CdS(10-10) with a W overlayer was studied in DFT (r2SCAN), where its interface energy equals 1.46 J/m².

Within DFT (r2SCAN), HfW2 on SiGe(001) is found to have an interface energy of 0.40 J/m².

Si(001) with a Rh2Si overlayer, with Te segregated at the interface was studied in DFT (r2SCAN), where its interface energy equals 0.51 J/m².

Cu on AlGaN2(10-10) was studied in DFT (r2SCAN), where its interface energy equals 2.16 J/m².

Si(111) with an Y3Si5 overlayer, with La segregated at the interface was studied in DFT (r2SCAN), where its interface energy equals -0.50 J/m².

Within DFT (r2SCAN), Cd2SeTe(001) with a Ni2Si overlayer is found to have an interface energy of 1.37 J/m².

ErSi on AlGaN2(10-10) was studied in DFT (r2SCAN), where its interface energy equals 0.56 J/m².

Within DFT (r2SCAN), Ga2AsSb(110) with a TiCu overlayer is found to have an interface energy of 0.20 J/m².